{"compound": "triclinic Li3BP2O8", "space_group": "P-1, No. 2", "system": "at T = 600 K", "method": "r2SCAN", "κL [W m⁻¹ K⁻¹]": 2.3, "phonon thermal conductivity of the isotopically pure crystal [W m⁻¹ K⁻¹]": 2.3, "lattice thermal conductivity at a grain size of 100 nm [W m⁻¹ K⁻¹]": 2.2, "lattice thermal diffusivity [mm²/s]": 0.65, "CV per unit volume [MJ/(m³ K)]": 3.51, "anharmonic phonon line width in % of frequency (heat-capacity-weighted average)": 7.7}
{"compound": "zinc-blende ZnSe", "space_group": "F-43m, No. 216", "system": "Cl–H complex (Cl_Se–H_i)", "method": "HSE06", "pair binding energy (positive = bound) for (Cl_Se–H_i)^{0} from Cl_Se^{1+} + H_i^{1-} [eV]": 1.05}